r²SCAN+rVV10 run on indium(II) telluride (Fm-3m) finished: cell volume V = 237.2 Å³, number of formula units Z = 4
r²SCAN+U run on AgMn2PaO6 (R3) finished: unit cell volume (hexagonal axes) = 366.0 Å³, number of atoms in the cell = 30
GFN1-xTB (tight binding) run on Al4PAs2Sb (I-4) finished: unit-cell volume = 357.3 Å³, number of formula units Z = 2, volume per atom = 22.33 Å³
rev-vdW-DF2 run on Pb2Bi2Se5 (P-3m1) finished: cell volume V (9 atoms) = 261.7 Å³
PET-OMat-S (machine-learned potential) run on Fe3Li (Pm-3m) finished: volume of the unit cell (Z = 1) = 46.40 Å³
HISS run on Ti4MgC2P (P-6m2) finished: cell volume = 110.1 Å³, number of atoms in the cell = 8
DFT (PBEsol) run on CdZn3SeTeS2 (Amm2) finished: conventional cell volume = 374.0 Å³, number of atoms in the cell = 16
r2SCAN meta-GGA run on ScHf3N5 (P21/m) finished: unit-cell volume (18 atoms) = 234.4 Å³, volume per atom = 13.02 Å³
DFT-LDA run on Ag3Sb (Pmm2) finished: unit cell volume (4 atoms) = 74.15 Å³
non-SCC DFTB+LJ (tight binding) run on Si5C3 (P-43m) finished: volume of the unit cell = 128.7 Å³, number of atoms in the cell = 8
DFT (PBE) run on ε-iron monosilicide (P213) finished: unit-cell volume (8 atoms) = 87.95 Å³
DFT (PBEsol) run on TlCl (F-43m) finished: unit cell volume (8 atoms) = 347.8 Å³, volume per atom = 43.47 Å³
r2SCAN meta-GGA run on Ga2Al2C3 (F-43m) finished: unit-cell volume (Z = 8) = 646.2 Å³, volume per atom = 11.54 Å³
r²SCAN+SOC run on TaNb6 (I4/mmm) finished: conventional cell volume = 252.4 Å³, number of atoms in the cell = 14, volume per atom = 18.03 Å³
r2SCAN meta-GGA run on Sn2OFBr (Cmme) finished: unit cell volume = 409.8 Å³, number of formula units Z = 4, volume per atom = 20.49 Å³
r²SCAN+U+rVV10 run on RbCdVCl6 (C2) finished: unit cell volume (Z = 2) = 525.6 Å³